Calculated properties

HSE12 predicts that Nb6IrAl intermetallic [Pm-3] has a conventional cell volume (Z = 1) of 135.5 Å³ and a volume per atom of 16.94 Å³.

PBEsol gives WFePt2 [P4/mmm] a conventional cell volume of 57.09 Å³ and a number of formula units Z of 1.

MACE-MPA-0 (machine-learned potential) predicts that InAlN2 (indium aluminum nitride) [P3m1] has a conventional cell volume of 158.8 Å³ and a number of formula units Z of 3.

r2SCAN gives Ga4P3As [R3m] a conventional cell volume (hexagonal axes) of 500.4 Å³ and a number of formula units Z of 3.

r²SCAN+rVV10 predicts that CsYTe4 (cesium yttrium telluride) [I4/mcm] has a conventional cell volume (24 atoms) of 887.8 Å³.

SCAN+rVV10 gives Ni2Sn intermetallic [P4/nmm] a conventional cell volume (6 atoms) of 83.53 Å³.

r²SCAN+rVV10 predicts that ordered Cs0.5Rb1.5O [Pn-3m] has a conventional cell volume (12 atoms) of 315.2 Å³.

SevenNet-l3i5 (machine-learned potential) predicts that Zr6CAs5 [C2/m] has a conventional cell volume (24 atoms) of 464.9 Å³.

PBEsol gives ordered AcLa2O4I0.5Br0.5 [I4/mmm] a conventional cell volume (32 atoms) of 657.3 Å³ and a volume per atom of 20.54 Å³.

r²SCAN+rVV10 gives Ba6Bi2NF [Fm-3m] a conventional cell volume of 1306 Å³ and a number of formula units Z of 4.

PBEsol gives Mg2SnS3O [Cm] a conventional cell volume (14 atoms) of 298.3 Å³.

PBEsol predicts that LuZnSn2 intermetallic [P4/nmm] has a conventional cell volume of 172.7 Å³, a number of formula units Z of 2 and a volume per atom of 21.58 Å³.

r2SCAN gives Ca3MgSe4 (calcium magnesium selenide) [P4/mmm] a conventional cell volume (8 atoms) of 198.7 Å³.

r2SCAN predicts that monoclinic Dy2O3 [C2/m] has a conventional cell volume of 411.0 Å³ and a number of atoms in the cell of 30.

revTPSS gives CeRu4P12 (cerium ruthenium phosphide) [Im-3] a conventional cell volume of 515.8 Å³ and a number of formula units Z of 2.

r2SCAN gives Cu4VSe4 [P-43m] a conventional cell volume of 173.6 Å³ and a number of atoms in the cell of 9.